ordered Hf2Al0.5Ga0.5 in No. 124
functional: PET-MAD-S 1.6 (machine-learned potential)
unit-cell volume (12 atoms): 238.5 Å³